Task: estimate the DFT (r2SCAN) result for orthorhombic GeO<sub>3</sub>Ru in Cmc2<sub>1</sub>, no. 36.
Answer: formation energy -1.36 eV/atom

Q: What does r2SCAN+U+rVV10 give for CeAg2CuCl8 in P-1?
A: The energy above hull is 44 meV/atom and the density is 4.04 g/cm³.

Q: What does r2SCAN+rVV10 give for trigonal I<sub>7</sub>In<sub>3</sub>Te in P3m1, no. 156?
A: The energy above hull is 18 meV/atom, the cohesive energy is 2.45 eV/atom, the density is 5.48 g/cm³ and the formation energy with spin-orbit coupling is -0.566 eV/atom.

Q: What does DFT (r2SCAN) give for M'-thulium tantalate?
A: The mean on site force constant (Tm) is 224 N/m, the mean on site force constant (Ta) is 596 N/m and the mean on site force constant (O) is 241 N/m.

Q: What does DFT (r2SCAN) give for Mo4GaAlC2 in P-6m2?
A: The permittivity at 633 nm (ε1) is -4.0 and the permittivity at 633 nm (ε2) is 13.

Q: What does r2SCAN+rVV10 give for monoclinic CuF<sub>8</sub>Ta in P2<sub>1</sub>/m, no. 11?
A: The largest atomic moment is 1.21 μB, the magnetisation is 0.00 T and the lead of parallel spins over the best other order is -33 meV per magnetic atom.

Q: What does PBEsol, with HSE06's band energies give for Ag2HgSiSeS3 in Cm?
A: The acoustic phonons' share of the electrons' resistance, to the nearest 5% is 5 %, the momentum relaxation time of electrons is 36 fs, the electron mobility from full matrix elements, along the best axis is 360 cm²/(V s), the size of the Seebeck coefficient with 10¹⁸ electrons per cm³, by that model is 280 μV/K, the electrons' density-of-states mass on HSE06's bands is 0.20 mₑ and the weighted electron mobility, the mobility times the density-of-states mass to the power 3/2 is 26 cm²/(V s).

Task: estimate the DFT (r2SCAN) result for orthorhombic Au<sub>5</sub>Cu<sub>2</sub>Ni in Pbam, no. 55.
Answer: formation energy 0.00 eV/atom

Task: estimate the DFT (r2SCAN) result for tetragonal Ag<sub>5</sub>BaIn in I-4m2, no. 119.
Answer: shear modulus 19.9 GPa, Young's modulus 54.2 GPa, Poisson ratio 0.36, density 8.56 g/cm³, hydrostatic bulk modulus 64.6 GPa and universal anisotropy index 0.51

Q: What does r2SCAN+rVV10 give for C3H8CaNO7P in P21, No. 4?
A: The electrons per atom (filled shells, N 2p) is 3.9, the band centre from the valence band top (filled shells, N 2p) is -7.00 eV, the electrons per atom (filled shells, H 1s) is 0.5 and the band centre from the valence band top (filled shells, H 1s) is -5.93 eV.

Q: What does MACE-MPA-0 (machine-learned potential) give for Tl2BaSn2Te4 in C2/m (-1.5% uniaxial strain along [010])?
A: The energy relative to the unstrained cell is 0.740 meV/atom and the uniaxial stress, positive in tension is -0.423 GPa.

Task: estimate the r2SCAN+rVV10 result for orthorhombic Rh<sub>2</sub>SnTe in Pmn2<sub>1</sub>, no. 31.
Answer: shear modulus 57 GPa and Young's modulus 151 GPa

Task: estimate the DFT (r2SCAN) result for cubic CdO<sub>6</sub>PoRa<sub>2</sub> in Fm-3m, no. 225.
Answer: energy above hull 0.0 meV/atom, cohesive energy 4.21 eV/atom, density 8.97 g/cm³ and formation energy with spin-orbit coupling -1.813 eV/atom

Q: What does DFT (r2SCAN) give for orthorhombic CuZn<sub>3</sub>Zr<sub>2</sub> in Pmm2, no. 25?
A: The theoretical band gap is 0.00 eV.

Task: estimate the DFT (r2SCAN) result for the 99Ru Mössbauer spectrum of La2CoRuGe2 in P-4m2.
Answer: isomer shift against Ru metal (Ru) -0.30 mm/s, quadrupole coupling (Ru) -0.25 mm/s, field gradient Vzz (Ru) -3.21 ×10²¹ V/m² and field gradient's asymmetry (Ru) 0.01

Q: What does PBEsol+DMFT at 600 K with a fixed double counting, paramagnetic give for ScZrMn3Co in Cm (double counting: fixed, bands: pbesol, kelvin: 600)?
A: The paramagnet's gap by DMFT is 0.0 eV, the mass enhancement by DMFT is 3.09, the electronic heat capacity coefficient γ by DMFT, per formula unit is 112.6 mJ/(mol K²), the lasting local moment by DMFT is 1.90 μB and the instantaneous local moment by DMFT is 2.71 μB.